According to r2SCAN, HfZrGe2 (space group R-3m, rhombohedral) has an E_above_hull of 27 meV per atom, a crystal binding energy relative to isolated atoms of 5.72 eV per atom, a DOS at EF of 0.21 per eV per atom, a γ_band of 1.96 mJ/(mol K²), a density of 8.54 g/cm3 and a formation enthalpy with spin-orbit coupling of -0.772 eV per atom.

According to r2SCAN, NbNi2Zn (space group P4/mmm, tetragonal) has an E_above_hull of 46 meV per atom, a crystal binding energy relative to isolated atoms of 4.52 eV per atom, a DOS at EF of 0.56 per eV per atom, a γ_band of 5.24 mJ/(mol K²) and a density of 8.94 g/cm3.

According to r2SCAN, Y5PS4 (space group I4/m) has an E_above_hull of 1 meV per atom, a crystal binding energy relative to isolated atoms of 5.81 eV per atom, a DOS at EF of 0.43 per eV per atom, a γ_band of 10.1 mJ/(mol K²) and a density of 4.67 g/cm3.

According to r2SCAN, Ca2Pt3In (space group R-3m, rhombohedral) has an E_above_hull of 33 meV per atom, a crystal binding energy relative to isolated atoms of 4.89 eV per atom, a DOS at EF of 0.41 per eV per atom, a γ_band of 5.82 mJ/(mol K²), a density of 10.84 g/cm3 and a formation enthalpy with spin-orbit coupling of -0.923 eV per atom.

According to r2SCAN, Sc3RuZn8 (space group P3m1, trigonal) has an E_above_hull of 29 meV per atom, a crystal binding energy relative to isolated atoms of 2.88 eV per atom, a DOS at EF of 0.55 per eV per atom, a γ_band of 15.5 mJ/(mol K²) and a density of 6.77 g/cm3.

According to r2SCAN, La2YNi9 (space group R-3m) has an E_above_hull of 10 meV per atom, a crystal binding energy relative to isolated atoms of 4.77 eV per atom, a DOS at EF of 0.71 per eV per atom, a γ_band of 20.0 mJ/(mol K²) and a density of 8.41 g/cm3.

At the r2SCAN+rVV10 level, Bi11Sb (space group Cm, monoclinic) shows an E_above_hull of 4 meV per atom, a crystal binding energy relative to isolated atoms of 2.57 eV per atom, a DOS at EF of 0.06 per eV per atom, a γ_band of 1.6 mJ/(mol K²), a density of 9.54 g/cm3 and a formation enthalpy with spin-orbit coupling of 0.006 eV per atom.

According to PBEsol, diamond (carbon) (C) has a mean coefficient of linear thermal expansion at room temperature of 1.033 ppm/K, a mode-averaged Grüneisen parameter at room temperature of 0.753, a heat capacity Cp at room temperature of 6.296 J/(mol K) and a S(298.15 K) of 2.351 J/(mol K). In experiments on it, the linear thermal expansion coefficient is 1 10⁻⁶/K (diamond, 300 K, type IIa), the Grüneisen parameter is 1.1 (diamond, derived from expansion, compressibility and heat capacity), the heat capacity is 6.06 J/(mol K) (diamond, 298 K) and the standard entropy is 2.362 J/(mol K) (diamond, 298 K).

At the r2SCAN+rVV10 level, Ba2ScHfSe6 (space group Fm-3m, cubic) shows an E_above_hull of 106 meV per atom, a crystal binding energy relative to isolated atoms of 5.02 eV per atom, a DOS at EF of 0.36 per eV per atom, a γ_band of 8.4 mJ/(mol K²), a density of 5.74 g/cm3 and a formation enthalpy with spin-orbit coupling of -1.864 eV per atom.

At the r2SCAN level, TeO3 (space group Pnma) shows a heat capacity Cv at 50 K of 6.0 J/(mol K), a heat capacity Cv at 100 K of 24.4 J/(mol K), a heat capacity Cv at 200 K of 54.4 J/(mol K), a heat capacity Cv at 298 K of 71.2 J/(mol K), a heat capacity Cv at 600 K of 90.4 J/(mol K) and a heat capacity Cv at 1000 K of 96.0 J/(mol K).

According to r2SCAN, Rh2Ti4S9 (space group P-3c1, trigonal) has an E_above_hull of 81 meV per atom, a crystal binding energy relative to isolated atoms of 4.98 eV per atom, a DOS at EF of 0.45 per eV per atom, a γ_band of 15.9 mJ/(mol K²) and a density of 4.39 g/cm3.

At the PBEsol+DMFT level, 1T-vanadium diselenide (VSe2) (space group P-3m1, trigonal) (+2% strain applied along the [0001] axis) shows a coefficient of the T-linear term in the electronic heat capacity of 11.784 mJ/(mol K²).

According to r2SCAN, harmonic, at constant volume, Li2Mg2Hf3N6 (space group R-3m, rhombohedral) has a CV(298 K) from r2SCAN harmonic phonons of 239 J/(mol K).

According to r2SCAN+rVV10, LiUPuSe4 (space group Imma, orthorhombic) has an E_above_hull of 58 meV per atom, a crystal binding energy relative to isolated atoms of 4.77 eV per atom, a DOS at EF of 0.14 per eV per atom, a γ_band of 2.38 mJ/(mol K²), a density of 6.55 g/cm3 and a formation enthalpy with spin-orbit coupling of -1.600 eV per atom.

According to r2SCAN, OsGa3 (space group P42/mnm, tetragonal) has a heat capacity Cv at 50 K of 30.0 J/(mol K), a heat capacity Cv at 100 K of 64.4 J/(mol K), a heat capacity Cv at 200 K of 87.6 J/(mol K), a heat capacity Cv at 298 K of 94.0 J/(mol K), a heat capacity Cv at 600 K of 98.4 J/(mol K) and a heat capacity Cv at 1000 K of 99.2 J/(mol K).

According to PBEsol+DMFT, VCrP8 (space group C2, monoclinic) (constrained to the TiCrP8 lattice) has a coefficient of the T-linear term in the electronic heat capacity of 13.54 mJ/(mol K²).

At the PBEsol+DMFT level, a sheet of V2CS2 (space group P-3m1) (2 layers) shows a coefficient of the T-linear term in the electronic heat capacity of 4.245 mJ/(mol K²).

At the PBEsol+DMFT level, La2Co2GeSi (space group P4mm) shows a coefficient of the T-linear term in the electronic heat capacity of 26.268 mJ/(mol K²).

According to PBEsol+DMFT, Hf2Ti2Al3 (space group P6/mmm, hexagonal) has a coefficient of the T-linear term in the electronic heat capacity of 8.631 mJ/(mol K²).

At the r2SCAN level, La3RhPd2InSn2 (space group Amm2, orthorhombic) shows an E_above_hull of 7 meV per atom, a crystal binding energy relative to isolated atoms of 4.76 eV per atom, a DOS at EF of 0.65 per eV per atom, a γ_band of 13.86 mJ/(mol K²), a density of 8.42 g/cm3 and a formation enthalpy with spin-orbit coupling of -0.944 eV per atom.

At the r2SCAN level, Sc4HfAl2 (space group R-3m, rhombohedral) shows an E_above_hull of 88 meV per atom, a crystal binding energy relative to isolated atoms of 4.47 eV per atom, a DOS at EF of 0.87 per eV per atom, a γ_band of 14.42 mJ/(mol K²), a density of 4.56 g/cm3 and a formation enthalpy with spin-orbit coupling of -0.235 eV per atom.

At the a learned potential, harmonic, on a structure that the potential relaxed and DFT didn't level, Sr2GdCu2TaO8 (space group I4/mcm, tetragonal) shows a first phononic band gap edge ratio from a machine-learned interatomic potential (upper/lower, 1 when there is no gap) of 1.1, a zero-point energy from a machine-learned potential of 56.5 meV per atom and a MLIP vibrational entropy S_vib at 298 K of 328 J/(mol K).

According to r2SCAN+rVV10, Pd2SnO6 (space group C2/m, monoclinic) has a vibrational entropy at 50 K of 10.8 J/(mol K), a vibrational entropy at 100 K of 34.2 J/(mol K), a vibrational entropy at 200 K of 89.1 J/(mol K), a vibrational entropy at 298 K of 144.0 J/(mol K), a vibrational entropy at 600 K of 274.5 J/(mol K) and a vibrational entropy at 1000 K of 382.5 J/(mol K).

According to r2SCAN, MgHgS2 (space group I-42d, tetragonal) has a vibrational entropy at 50 K of 26.8 J/(mol K), a vibrational entropy at 100 K of 55.6 J/(mol K), a vibrational entropy at 200 K of 103.6 J/(mol K), a vibrational entropy at 298 K of 138.0 J/(mol K), a vibrational entropy at 600 K of 204.4 J/(mol K) and a vibrational entropy at 1000 K of 254.4 J/(mol K).

At the PBEsol+DMFT level, Mg2Sc2Ti (space group I4/mmm, tetragonal) shows a coefficient of the T-linear term in the electronic heat capacity of 11.170 mJ/(mol K²).

At the r2SCAN+rVV10, quasi-harmonic to first order, at constant pressure, with the electrons' part, if any level, wurtzite magnesium telluride (MgTe) shows a heat capacity at constant pressure at room temperature (r2SCAN) of 47.0 J/(mol K).

At the r2SCAN level, YCoRh2B (space group P4/mmm, tetragonal) shows an E_above_hull of 44 meV per atom, a crystal binding energy relative to isolated atoms of 5.81 eV per atom, a DOS at EF of 0.31 per eV per atom, a γ_band of 3.70 mJ/(mol K²) and a density of 8.68 g/cm3.

At the a learned potential, harmonic, on a structure that the potential relaxed and DFT didn't level, Ca3Ag6Sn5 (space group Immm) (element: Ca) shows a first phononic band gap edge ratio from a machine-learned interatomic potential (upper/lower, 1 when there is no gap) of 1, a zero-point energy from a machine-learned potential of 20.6 meV per atom, a MLIP vibrational entropy S_vib at 298 K of 609 J/(mol K), a centroid of the Ca partial VDOS from a machine-learned force field (MLFF) of 145 cm-1 and a MLIP-predicted per-axis RMS thermal displacement of Ca atoms at 298 K of 0.113 angstrom.

According to a learned potential, harmonic, on a structure that the potential relaxed and DFT didn't, Zr3Ru (space group P4/mmm, tetragonal) has a first phononic band gap edge ratio from a machine-learned interatomic potential (upper/lower, 1 when there is no gap) of 1, a zero-point energy from a machine-learned potential of 28.0 meV per atom and a MLIP vibrational entropy S_vib at 298 K of 138.4 J/(mol K).

According to PBEsol+DMFT, IrCo2NiGa4 (space group R-3m, rhombohedral) has a coefficient of the T-linear term in the electronic heat capacity of 38.208 mJ/(mol K²).

At the PBEsol level, Al4PAs2Sb (space group P-4m2, tetragonal) shows a lowest zone-center optical phonon frequency (negative if imaginary) of 61.97 cm-1, a mean coefficient of linear thermal expansion at room temperature of 3.790 ppm/K, a mode-averaged Grüneisen parameter at room temperature of 0.515, a heat capacity Cp at room temperature of 176.16 J/(mol K) and a S(298.15 K) of 220.88 J/(mol K).

At the PBEsol+DMFT level, Co2Al2Si (space group P-3m1, trigonal) shows a coefficient of the T-linear term in the electronic heat capacity of 8.925 mJ/(mol K²).